{"compound": "Mg4ZnGa", "space_group": "P4/mmm", "method": "DFT-HSE06", "unit cell volume [Å³]": 121.0, "number of atoms in the cell": 6}
{"compound": "Zr4NbHgCdTlB8", "space_group": "P31m", "method": "DFT-r2SCAN", "cell volume [Å³]": 648.5, "number of formula units Z": 3}
{"compound": "Al8BC5", "space_group": "R-3m", "method": "PET-OMat-S (machine-learned potential)", "unit cell volume (hexagonal axes, Z = 3) [Å³]": 503.2}
{"compound": "Pr3Rh4Pb13", "space_group": "Pm-3n", "method": "DFT-r2SCAN", "volume of the conventional unit cell (Z = 2) [Å³]": 1026}
{"compound": "IrNi6Ag", "space_group": "P4/mmm", "method": "DFT-r2SCAN", "cell volume [Å³]": 95.29, "number of atoms in the cell": 8}
{"compound": "AlInGa2N3As", "space_group": "Cm", "method": "DFT-HSE06", "volume of the unit cell [Å³]": 230.6, "number of formula units Z": 2, "volume per atom [Å³]": 14.42}
{"compound": "cubic CsCaBr3", "method": "DFT (LDA)", "unit cell volume [Å³]": 170.9, "number of atoms in the cell": 5, "volume per atom [Å³]": 34.17}
{"compound": "Hf6AlSn", "space_group": "P4/mmm", "method": "DFT-r2SCAN", "unit cell volume (Z = 1) [Å³]": 166.7}
{"compound": "TiWSi4", "space_group": "C2/m", "method": "DFT-PBEsol", "cell volume [Å³]": 336.1, "number of formula units Z": 4}
{"compound": "HfNiGa", "space_group": "P-62m", "method": "PET-MAD-S 1.6 (machine-learned potential)", "cell volume [Å³]": 136.7, "number of formula units Z": 3}
{"compound": "InBP2", "space_group": "R3m", "method": "PET-OMat-S (machine-learned potential)", "unit cell volume (hexagonal axes) [Å³]": 219.4, "number of atoms in the cell": 12}
{"compound": "L21 Co2FeSi", "method": "LAK", "volume of the unit cell [Å³]": 183.2, "number of atoms in the cell": 16, "volume per atom [Å³]": 11.45}
{"compound": "ScAg3GaBi3", "space_group": "Pm", "method": "r2SCAN+rVV10", "conventional cell volume (Z = 10) [Å³]": 1919}
{"compound": "HgZnTeSe", "space_group": "R3m", "method": "SevenNet-l3i5 (machine-learned potential)", "unit cell volume (hexagonal axes, 12 atoms) [Å³]": 362.7}
{"compound": "HfZrPtS6", "space_group": "P3m1", "method": "BEEF-vdW", "volume of the conventional unit cell [Å³]": 210.6, "number of formula units Z": 1, "volume per atom [Å³]": 23.40}
{"compound": "HfMoSn2Se8", "space_group": "C2/m", "method": "rev-vdW-DF2", "unit cell volume [Å³]": 593.5, "number of atoms in the cell": 24, "volume per atom [Å³]": 24.73}
{"compound": "SiGe", "space_group": "P-4m2", "method": "DFT-PBEsol", "conventional cell volume [Å³]": 171.6, "number of formula units Z": 4}
{"compound": "CoNb3S6", "space_group": "P6322", "method": "SevenNet-0 (machine-learned potential)", "cell volume V (Z = 2) [Å³]": 339.4, "volume per atom [Å³]": 16.97}
{"compound": "Al3InS6", "space_group": "R3", "method": "r2SCAN+rVV10+SOC", "unit cell volume (hexagonal axes) [Å³]": 548.0, "number of formula units Z": 3, "volume per atom [Å³]": 18.27}
{"compound": "VNiC", "space_group": "P-1", "method": "DFT-r2SCAN", "unit cell volume [Å³]": 700.6, "number of atoms in the cell": 72}
{"compound": "Ru5Pt3", "space_group": "Amm2", "method": "DFT-r2SCAN", "unit cell volume (Z = 2) [Å³]": 226.5}
{"compound": "MnHgSe2", "space_group": "R-3m", "method": "DFT-r2SCAN", "unit-cell volume (hexagonal axes) [Å³]": 291.3, "number of atoms in the cell": 12}
{"compound": "CaCoSi2", "space_group": "Pbcm", "method": "DFT-r2SCAN", "unit cell volume [Å³]": 262.7, "number of formula units Z": 4}
{"compound": "Mg2Cu3O5", "space_group": "Imm2", "method": "SevenNet-0 (machine-learned potential)", "unit cell volume (Z = 2) [Å³]": 220.8}